Calculated properties

DFT (r2SCAN) run on HoRu₂Si₂ (space group I4/mmm) finished: mass density = 8.58 g/cc, formation energy with respect to competing phases = -169 meV/atom, D(E_F) = 0.43 per eV per atom
r2SCAN+rVV10 run on Sr₂BrCl₃ (space group Pn-3m) finished: mass density = 3.41 g/cc, formation energy with respect to competing phases = 31 meV/atom, cohesive energy of the solid = 4.33 eV/atom
DFT (r2SCAN) run on platinum cobaltate (space group P6₃/mmc) finished: mass density = 11.62 g/cc, formation energy with respect to competing phases = -111 meV/atom, cohesive energy of the solid = 5.10 eV/atom, D(E_F) = 0.10 per eV per atom
DFT (r2SCAN) run on YCo₃Si (space group P4mm) finished: mass density = 6.50 g/cc, formation energy with respect to competing phases = 117 meV/atom, cohesive energy of the solid = 4.91 eV/atom, D(E_F) = 0.69 per eV per atom